Calculated properties

According to r2SCAN+rVV10 with HSE06 band edges, cubic RuSi(100) grown on trigonal La2O3(0001) has a valence offset (film less substrate) of 2.78 eV and a conduction offset (film less substrate) of -1.79 eV.